Computed values

Compound, Symmetry, Theory, Remark, Bulk over shear modulus, Longitudinal sound speed [km/s], Transverse sound speed [km/s], Mean sound speed [km/s], Debye temperature [K], Minimum lattice thermal conductivity [W/(m K)], measured
Sr2Ca2Ni3C5, C2/m, r2SCAN, "metallic, and in good metals electrons carry most of the heat", 2.46, 5.49, 2.82, 3.15, 369, 0.95, -
Hf3CuAl3Si2, P-62m, r2SCAN, "metallic, and in good metals electrons carry most of the heat", 1.71, 5.49, 3.15, 3.50, 412, 1.0, -
silver bismuth disulfide, R-3m, r2SCAN, -, 3.71, 3.60, 1.60, 1.81, 192, 0.48, "AgBiS2 (cation-disordered rock salt cubic, Fm-3m): longitudinal speed of sound = 3047 m/s, transverse speed of sound = 1476 m/s"
K5ReO6, C2/m, r2SCAN, -, 1.77, 4.40, 2.50, 2.78, 325, 0.81, -
Sr2Cu, C2/m, r²SCAN+rVV10, "metallic, and in good metals electrons carry most of the heat", 1.62, 2.96, 1.72, 1.91, 170, 0.32, -
VRhIr4, Cmmm, r2SCAN, "metallic, and in good metals electrons carry most of the heat", 1.61, 5.81, 3.39, 3.76, 466, 1.2, -
Gd3BiO7, P-1, r2SCAN, -, 2.04, 5.39, 2.94, 3.28, 401, 1.1, -
ScFe3B2, P6/mmm, r2SCAN, "metallic, and in good metals electrons carry most of the heat", 2.07, 7.29, 3.95, 4.41, 596, 1.7, -
olivine Lu2ZnS4, -, r2SCAN, -, 2.15, 4.60, 2.47, 2.76, 290, 0.66, -
ZnBeGe2N4, I-4, r2SCAN, -, 1.58, 8.05, 4.72, 5.23, 717, 2.1, -
Ca2Rh3IrGe4, P-4m2, r2SCAN, "metallic, and in good metals electrons carry most of the heat", 1.76, 5.03, 2.86, 3.18, 362, 0.87, -
LaY2MgO, P4/mmm, r2SCAN, "metallic, and in good metals electrons carry most of the heat", 1.65, 4.89, 2.83, 3.14, 324, 0.70, -